DFT results

formula & space group & system & method & remark & result \\
\hline
Mg2PtPd intermetallic & I4/mmm, #139 & - & PET-MAD-S 1.6 (machine-learned potential) & doubtful: it relaxed to a cell whose proportions differ from the given one's by over 8% & lowest optical-branch frequency at the BZ center (negative for an imaginary mode) 109.3 cm-1 \\
SrZrPd2 & P4/mmm & - & DFT-r2SCAN & - & unscreened free-carrier plasma energy ħω_p 4.20 eV; minimum Drude plasma frequency over polarization directions 3.29 eV; lowest-energy plasmon 10.70 eV; LSPR quality factor −ε′/ε″ (λ = 633 nm) 0.25; percentage of solar radiation absorbed by an opaque slab 44 %; visible light transmittance of a 10 nm film 35 % \\
CaScRh4 & F-43m & - & DFT-r2SCAN & - & 3d-projected local density of states at the Fermi level per eV per calcium atom 0.11; 3d-projected local density of states at the Fermi level per eV per scandium atom 0.26; 4d-projected local density of states at the Fermi level per eV per rhodium atom 0.80 \\
CaAuAs (calcium gold arsenide) & - & (11-20)-oriented slab, around 11 Å in thickness, indices relative to the ordered structure's axes, outermost As exchanged for Sb & DFT-HSE06 & doubtful & work function Φ 3.78 eV \\